N1 Nb2 O3 (space group Imm2, no. 44)
functional: r2SCAN
ΔR between polarizations at 633 nm: 31 points
average interband ε2 from 800 to 2500 nm: 6.9
spectrally averaged (700–1350 nm) volume-normalised absorption of a small nanosphere in water: 15.3 μm² per μm³
spectrally averaged (400–700 nm) volume-normalised absorption of a small nanosphere in water: 9.0 μm² per μm³

Fe3 Nb2 Zn1 (space group P63/mmc, no. 194)
functional: r2SCAN
remark: metallic, and in good metals electrons carry most of the heat
K/G: 2.21
longitudinal sound velocity: 5.64 km/s
sound velocity vT (shear mode): 2.99 km/s
average sound velocity: 3.34 km/s
Debye temperature: 415 K
minimum phonon thermal conductivity: 1.1 W m-1 K-1

Pt3 Y2 (space group C2/m, no. 12)
functional: r2SCAN
ρ × λ (worst axis): 21.4 ×10⁻¹⁶ Ω m²

B1 O3 Sb1 Sr3 (space group P63/mmc, no. 194), Te_Sb, growth conditions most conducive to defect formation
functional: r2SCAN with HSE06 band edges
formation energy with the Fermi level at midgap: -0.06 eV

α-arsenic tritelluride
functional: r2SCAN+rVV10
ρ_calc: 6.03 g/cm³
decomposition energy ΔEd (compound minus competing phases): -8 meV/atom
cohesive energy Ec: 2.72 eV/atom
experiment: density 6.25 g/cm³ (monoclinic), cohesive energy 2.64 eV per atom (heats of formation)

Ag2 Ge1 Hg1 Te4 (space group P-42c, no. 112)
functional: r2SCAN+rVV10
bulk modulus K: 46 GPa

Yb2PtGe6 (space group Amm2)
functional: r2SCAN
occupation n_4s per Ge atom: 1.3
mean energy of the filled germanium 4s states measured from the Fermi level: -8.55 eV
occupation n_4p per Ge atom: 2.6
mean energy of the filled germanium 4p states measured from the Fermi level: -3.32 eV

Ca1 Ga2 Y1 Zn2 (space group P-3m1, no. 164)
functional: PBEsol
electronic density of states near the Fermi level (within about 0.2 eV): 0.400 states/eV per atom